{"compound": "SnGeSi8C2", "space_group": "Cm", "method": "r2SCAN-L", "remark": "doubtful: it includes the strain energy of another functional's geometry", "enthalpy of mixing ΔH_mix from the P3m1 end members GeSi₄C and SnSi₄C [meV/atom]": 9.098}